DFT results

When Cu3MgSi4O12 (P-1, No. 2) is calculated with r²SCAN+U (remark: the magnetic order is undecided), the magnetic moment per formula unit is 1.0 μB.
We ran GGA-PBEsol on Sc2MnCuAl4 (Amm2, No. 38) (remark: another spin order may be lower) and found that its magnetic moment per formula unit is 1.86 μB.
When HgMo3S6 (P6322) is calculated with r²SCAN+rVV10, the magnetic moment per formula unit is 0.00 μB.
When FeCuZn4 (P6/mmm) is calculated with PW91 (remark: another spin order may be lower), the magnetic moment per formula unit is 2.26 μB.
We ran LDA on MoSn4S10 (C2/m, No. 12) (remark: another spin order may be lower) and found that its magnetic moment per formula unit is 0.77 μB.
When NaY7Ag2Si6As4 (Cm, No. 8) is calculated with r²SCAN, the magnetic moment per formula unit is 0.00 μB.
We ran r²SCAN on Ba3CaRhO6 (R-3c, No. 167) and found that its magnetic moment per formula unit is 1.00 μB.
We ran r²SCAN on brookite (TiO2) and found that its magnetic moment per formula unit is 0.00 μB.
We ran r²SCAN on Pt5GaBi (P4/mmm, No. 123) and found that its magnetic moment per formula unit is 0.00 μB.
We ran r²SCAN on wurtzite-stannite Cu2CdSiSe4 and found that its magnetic moment per formula unit is 0.00 μB.
We ran r²SCAN on Hf3BTe3 (P21/m, No. 11) and found that its magnetic moment per formula unit is 0.00 μB.
We ran r²SCAN on Li2RuO3 (C2/m) and found that its magnetic moment per formula unit is 0.00 μB.
When Hf4CrN4 (I4/m) is calculated with GGA-PBEsol, the magnetic moment per formula unit is 0.17 μB.
When RbLiO (P21/m, No. 11) is calculated with HSE06, the magnetic moment per formula unit is 0.00 μB.
When NaFeSn (P63/mmc, No. 194) is calculated with GGA-PBE (remark: not the ground state), the magnetic moment per formula unit is 2.68 μB.
We ran r²SCAN+U on Cu5Cr2O10 (P-1, No. 2) and found that its magnetic moment per formula unit is 0.00 μB.